DFT results

[r2SCAN+U] ZnVO₃ [C2/c]: net moment per formula unit = 1.0 μB